Sr3CaBi12 (P4/mmm) was studied in r²SCAN+rVV10, where its magnetic moment per formula unit equals 0.00 μB.